Computed values

α-MnMoO4 in C2/m was studied in derived from displacements and Berry phases for the dielectric response (r2SCAN+U), where its mean polar phonon frequency equals 214 cm^-1.